Calculated properties

Within DFT-r2SCAN, Nb2La2PbO9 [I4/mmm, #139] is found to have a hole effective mass (harmonic mean over directions) of 0.982 m₀. Within DFT-PBEsol, HgZn5Se3Te3 [P3m1, #156] (at 1 GPa) is found to have a hole effective mass (harmonic mean over directions) of 0.153 m₀ and a median photon energy of the optical transitions of 4.326 eV.